{"compound": "TlCr5Te2Se6", "space_group": "C2/m", "method": "GGA-PBE", "conventional cell volume [Å³]": 644.6, "number of atoms in the cell": 28}
{"compound": "In3Cu5O4", "space_group": "C2/m", "method": "GGA-PBEsol", "conventional cell volume (Z = 2) [Å³]": 388.7, "volume per atom [Å³]": 16.19}
{"compound": "Sc2Ir5ZnB2", "space_group": "P4/mbm", "method": "r²SCAN", "conventional cell volume [Å³]": 265.4, "number of formula units Z": 2}
{"compound": "SiH3F", "space_group": "P21/c", "method": "r²SCAN+D3(BJ)", "conventional cell volume [Å³]": 251.9, "number of atoms in the cell": 20, "volume per atom [Å³]": 12.59}
{"compound": "Li23TlNb8O32", "space_group": "Cm", "method": "HSE", "conventional cell volume [Å³]": 1272, "number of atoms in the cell": 128}
{"compound": "Ta2VSnSe8", "space_group": "P3m1", "method": "rev-vdW-DF2", "conventional cell volume (Z = 1) [Å³]": 273.9}
{"compound": "orthorhombic FeSe2", "method": "GGA-PBEsol", "conventional cell volume [Å³]": 95.49, "number of atoms in the cell": 6, "volume per atom [Å³]": 15.91}
{"compound": "Nb2Te3", "space_group": "P21/m", "method": "PET-OMat-S (machine-learned potential)", "remark": "doubtful: it relaxed to a cell whose proportions differ from the given one's by over 8%", "conventional cell volume (Z = 2) [Å³]": 271.2}
{"compound": "Al4LaY", "space_group": "F-43m", "method": "HSE", "conventional cell volume [Å³]": 514.8, "number of atoms in the cell": 24, "volume per atom [Å³]": 21.45}
{"compound": "LaYSc2O6", "space_group": "P4/mmm", "method": "MACE-MPA-0 (machine-learned potential)", "conventional cell volume (10 atoms) [Å³]": 132.4, "volume per atom [Å³]": 13.24}
{"compound": "Sr2HfTiO6", "space_group": "P4/mmm", "method": "revTPSS", "conventional cell volume [Å³]": 131.0, "number of formula units Z": 1}
{"compound": "BeSe", "space_group": "Pmna", "method": "r²SCANh", "conventional cell volume (48 atoms) [Å³]": 841.4}
{"compound": "TiCoSi", "space_group": "F-43m", "method": "GGA-PBEsol", "conventional cell volume (12 atoms) [Å³]": 167.1, "volume per atom [Å³]": 13.93}
{"compound": "Ta8Pt", "space_group": "I4/mmm", "method": "GGA-PBEsol", "conventional cell volume (18 atoms) [Å³]": 310.9, "volume per atom [Å³]": 17.27}
{"compound": "Cr3Ni12Zn", "space_group": "P4/mmm", "method": "r²SCAN", "conventional cell volume [Å³]": 175.5, "number of atoms in the cell": 16}
{"compound": "HfZrTi2Nb4Ge4", "space_group": "Amm2", "method": "r²SCAN", "conventional cell volume [Å³]": 425.3, "number of formula units Z": 2}
{"compound": "Cu2CdSiSe4", "space_group": "I-4", "method": "GGA-PBEsol", "conventional cell volume [Å³]": 353.5, "number of atoms in the cell": 16}
{"compound": "B82-Zr2Al", "space_group": "P63/mmc", "method": "r²SCAN", "conventional cell volume (6 atoms) [Å³]": 123.4}
{"compound": "BiMnRuO6", "space_group": "P312", "method": "r²SCAN", "conventional cell volume (9 atoms) [Å³]": 109.5}
{"compound": "Zr4O5N2", "space_group": "I4cm", "method": "HSE", "conventional cell volume [Å³]": 1040, "number of formula units Z": 8, "volume per atom [Å³]": 11.82}
{"compound": "Cd3BiAs", "space_group": "Cmme", "method": "PET-MAD-S 1.6 (machine-learned potential)", "remark": "doubtful: it relaxed to a cell whose proportions differ from the given one's by over 8%", "conventional cell volume [Å³]": 575.1, "number of atoms in the cell": 20}
{"compound": "Cd3AsBr3", "space_group": "P-4m2", "method": "r²SCAN", "conventional cell volume (7 atoms) [Å³]": 218.3}
{"compound": "bcc Rb", "method": "GGA-PBE", "conventional cell volume (2 atoms) [Å³]": 148.5}
{"compound": "Sc4TiO8", "space_group": "Amm2", "method": "r²SCAN", "conventional cell volume (Z = 4) [Å³]": 668.7}
{"compound": "CaB2F8", "space_group": "P-3m1", "method": "DFT-LDA", "conventional cell volume [Å³]": 115.9, "number of atoms in the cell": 11}
{"compound": "In3GaAl2Sb6", "space_group": "P-4m2", "method": "r²SCAN", "conventional cell volume (12 atoms) [Å³]": 385.1, "volume per atom [Å³]": 32.09}
{"compound": "Cs2Cu4Te9", "space_group": "R3", "method": "r²SCAN+rVV10", "conventional cell volume (hexagonal axes, Z = 3) [Å³]": 1522}
{"compound": "Y4CuS3", "space_group": "Pm-3m", "method": "HSE", "conventional cell volume (8 atoms) [Å³]": 173.0}
{"compound": "CaAl2GeO6", "space_group": "P21/c", "method": "r²SCAN", "conventional cell volume [Å³]": 438.8, "number of formula units Z": 4}
{"compound": "Er3ScS6", "space_group": "P21/m", "method": "HSE", "conventional cell volume [Å³]": 430.8, "number of atoms in the cell": 20}
{"compound": "ordered Hf1.5Zr1.5Os", "space_group": "P4/mmm", "method": "r²SCAN", "conventional cell volume (8 atoms) [Å³]": 160.0}
{"compound": "IrCuS4", "space_group": "Cmmm", "method": "r²SCAN", "conventional cell volume [Å³]": 214.7, "number of formula units Z": 2, "volume per atom [Å³]": 17.89}